MnScSi (P-62m, No. 189)
functional: r2SCAN meta-GGA
remark: metallic, and in good metals electrons carry most of the heat
electronic thermal conductivity by Wiedemann Franz at 300 K (PBEsol): 5.2 W/(m K)
bulk over shear modulus: 1.31
longitudinal sound speed: 6.76 km/s
transverse sound speed: 4.16 km/s
mean sound speed: 4.59 km/s
Debye temperature: 537 K
minimum lattice thermal conductivity: 1.3 W/(m K)

K2Po2Zn (Ibam, No. 72), neutral V(K), relative to the pure elements, supercell of 30 atoms
functional: DFT (PBEsol)
defect formation energy: 2.62 eV

monoclinic Cl6K2Te, mobile holes (h⁺)
functional: HSE06 with spin–orbit coupling
highest power factor over relaxation time (300 K): 11 ×10¹⁰ W/(m K² s)
highest power factor over relaxation time (600 K): 15 ×10¹⁰ W/(m K² s)
highest power factor over relaxation time (900 K): 15 ×10¹⁰ W/(m K² s)

Ba2F12SrZn3 (R-3m, No. 166)
functional: r2SCAN meta-GGA
field gradient Vzz (Ba): -2.56 ×10²¹ V/m²
field gradient's asymmetry (Ba): 0.00
quadrupole coupling size (Ba): 14.6 MHz
highest NQR line (Ba): 7.31 MHz
field gradient Vzz (Sr): 7.63 ×10²¹ V/m²
field gradient's asymmetry (Sr): 0.00

Mg8SeTe7 (R3m)
functional: MACE-MPA-0 (machine-learned potential)
volume: 33.3 Å³ per atom

C13H14Cl2N4OZn (P2/c, No. 13)
functional: r2SCAN+rVV10
elastic constant (C46): 2.1 GPa

H2O2PRb (Pnma, No. 62)
functional: HSE06 hybrid DFT
theoretical band gap: 6.78 eV

La5Ir2Ag (I4/mcm)
functional: r2SCAN meta-GGA
net spin moment (with spin-orbit coupling): 0.73 μB per formula unit

amorphous Si70B19Zr11 oxynitride with 12% N
functional: r2SCAN+rVV10
remark: a learned potential made the glass
density: 2.504 g/cm³
Young's modulus: 73.155 GPa
mean coordination of the cations: 3.929
mean bond length: 1.660 Å
formation energy: -2.681 eV/atom

BaGe2Mg3 (C2/m, No. 12)
functional: r2SCAN meta-GGA
resistivity times mean free path along worst axis: 94.3 ×10⁻¹⁶ Ω m²

Hf2CB (P4/nmm)
functional: DFT-LDA
volume: 12.7 Å³ per atom

Ru2S5Sr (P2_1, No. 4)
functional: r2SCAN meta-GGA
net moment: 0.00 μB per atom

Be4LiNi (F-43m, No. 216)
functional: r2SCAN with the coupling to phonons
Sommerfeld coefficient γ in r2SCAN, with any correction for spin-orbit coupling: 8.09 mJ/(mol K²)

Se2Si (I-42d, No. 122), at 1.5 GPa
functional: HSE06 hybrid DFT
theoretical smallest direct gap: 3.296 eV

amorphous La20.8Lu20.8O50.9N7.6
functional: r2SCAN+rVV10
remark: a learned potential made the glass; this method failed its lab check; its conductivities tend to be low
Allen-Feldman thermal conductivity (600 K): 0.781 W/(m K)

Mo3N6VZr2 (P312, No. 149)
functional: DFT (PBEsol)
energy of formation: -0.99 eV per atom

Al2Cu3Pd4 (P-3m1, No. 164)
functional: r2SCAN meta-GGA
shear modulus: 60 GPa
Young's modulus: 161 GPa

Ge2RuV5 (P-4m2, No. 115), uniaxial strain ε = -0.8% along [100]
functional: DFT (PBEsol)
density of states within about 0.2 eV of the Fermi level: 0.547 states/eV per atom
energy relative to the unstrained cell: 0.883 meV/atom
uniaxial stress, positive in tension: -2.735 GPa

MoN3Sr (P1, No. 1)
functional: r2SCAN meta-GGA
mean Bader basin volume (Sr): 16.8 Å³
mean Bader basin volume (Mo): 11.3 Å³
mean Bader basin volume (N): 14.5 Å³

BIrLi (Fddd, No. 70)
functional: r2SCAN meta-GGA
nearest neighbours (Ir–B): 2.07 Å
nearest neighbours (Li–B): 2.37 Å

As4FeMn3 (P2/m, No. 10)
functional: r2SCAN meta-GGA
states at the Fermi level: 0.42 per eV per atom

Co3Fe4O24P6 (P-1, No. 2)
functional: r2SCAN+U
elastic constant (C11): 270 GPa
elastic constant (C12): 85.7 GPa
elastic constant (C13): 72.3 GPa
elastic constant (C22): 202 GPa
elastic constant (C23): 87.9 GPa
elastic constant (C33): 176 GPa

Ti2Ta2O9 (Pmmn)
functional: HSE06 hybrid DFT
theoretical band gap: 4.68 eV

Al3MgSr (I-4m2, No. 119)
functional: HSE06 hybrid DFT
lowest optical phonon at the zone centre (negative if imaginary): 119.7 cm⁻¹